Li3Sb (Fm-3m), +0.8% uniaxial strain along [110] by MACE-MPA-0 (machine-learned potential) => strain energy Es 0.228 meV/atom, applied uniaxial stress (σ > 0 for tension) 0.517 GPa
Mg2Zn3O5 (Imm2), -2.25% biaxial strain in the (001) plane, other dimensions held by PET-OMAD-S (machine-learned potential) => strain energy Es 11.02 meV/atom, average in-plane stress (tensile positive) -6.938 GPa